Computed values

r²SCAN gives LaPt₂In in P6₃/mmc, No. 194 a spectral width of the indefinite-permittivity range of 0.00 eV and an average interband contribution to Im(ε) in the 800–2500 nm range of 36. r²SCAN predicts that MgPt₆Al₅ in C2/m, No. 12 has a spectral width of the indefinite-permittivity range of 0.00 eV and an average interband contribution to Im(ε) in the 800–2500 nm range of 24. r²SCAN gives Zr4RhZn in I422 a spectral width of the indefinite-permittivity range of 0.00 eV and an average interband contribution to Im(ε) in the 800–2500 nm range of 65. r²SCAN predicts that Pd₆Zn₅Si in Immm, No. 71 has a spectral width of the indefinite-permittivity range of 0.00 eV and an average interband contribution to Im(ε) in the 800–2500 nm range of 29. r²SCAN predicts that Hf₂ZrCo in Pnma, No. 62 has a spectral width of the indefinite-permittivity range of 0.00 eV and an average interband contribution to Im(ε) in the 800–2500 nm range of 48. r²SCAN predicts that YSc₃Ag₂ in Pmc2₁, No. 26 has a spectral width of the indefinite-permittivity range of 0.00 eV and an average interband contribution to Im(ε) in the 800–2500 nm range of 34. r²SCAN predicts that Pd₃PtB in Immm, No. 71 has a spectral width of the indefinite-permittivity range of 0.00 eV and an average interband contribution to Im(ε) in the 800–2500 nm range of 41. r²SCAN predicts that AgZn4Ga in C2/m has a spectral width of the indefinite-permittivity range of 0.00 eV and an average interband contribution to Im(ε) in the 800–2500 nm range of 48. r²SCAN predicts that RuRh in P-3m1 has a spectral width of the indefinite-permittivity range of 0.00 eV and an average interband contribution to Im(ε) in the 800–2500 nm range of 77. r²SCAN predicts that Mg₄Pt₅Al in P4/mmm, No. 123 has a spectral width of the indefinite-permittivity range of 0.00 eV and an average interband contribution to Im(ε) in the 800–2500 nm range of 36. r²SCAN gives La₂Rh₃AlSi₄ in P-4m2, No. 115 a spectral width of the indefinite-permittivity range of 0.00 eV and an average interband contribution to Im(ε) in the 800–2500 nm range of 33. r²SCAN gives Ba₂AuAl₇ in P4mm, No. 99 a spectral width of the indefinite-permittivity range of 0.00 eV and an average interband contribution to Im(ε) in the 800–2500 nm range of 33.